Computed values

* Zr5Pb3Se (P63/mcm): DFT (r2SCAN) colour CIELAB (L*) 73, colour CIELAB (a*) 3, colour CIELAB (b*) -1, colour CIELAB (C*) 3
* Pb2HgF6 (Immm), (100) surface, 8.2 Å film: hybrid DFT (HSE06) surface electron affinity 2.88 eV